DFT results

crystal, functional, remark, n-type SBH [eV], p-type SBH [eV]
Mo3Ge(100) (Pm-3n)/Ca4P2O(001) (I4/mmm), r2SCAN+rVV10 with HSE06 band edges, this method failed a lab check: a barrier's change between two metals on one substrate, 0.47, 1.57